PdGeSeS2 in #12, N_S, 4i, frac. coords. 0.13 0 0.96, growth conditions minimizing the defect's E_form by r²SCAN+rVV10 with HSE06 band edges -> formation energy with Fermi level in mid gap 3.03 eV
Cu2BeSnSe4 in #82, Sb_Sn, at the defect's most favorable μ limit by r²SCAN with HSE06 band edges -> formation energy with Fermi level in mid gap 0.84 eV
Cu2Ga2Te3S in C2, Si on Ga's site, in the growth that favours it most by r²SCAN+rVV10 with HSE06 band edges -> formation energy with Fermi level in mid gap 0.98 eV
BiCoSe in #198, I_Se, at the defect's most favorable μ limit by r²SCAN with HSE06 band edges -> formation energy with Fermi level in mid gap 1.60 eV
Cu4CdZnSn2S8 in #111, Li_Cd, at the defect's most favorable μ limit by r²SCAN with HSE06 band edges -> formation energy with Fermi level in mid gap 0.25 eV
YWN3 in #15, N_i, at the defect's most favorable μ limit by r²SCAN with HSE06 band edges (remark: further charges may be stable) -> formation energy with Fermi level in mid gap 3.61 eV
Zn2SnSiN4 in Pmn21, Si on Sn's site, in equilibrium with the phases into which the crystal would decompose by r²SCAN with HSE06 band edges -> formation energy with Fermi level in mid gap 0.90 eV
CuAu-ordered InGaP2 in #115, Mg_In, at the defect's most favorable μ limit by r²SCAN with HSE06 band edges -> formation energy with Fermi level in mid gap 0.34 eV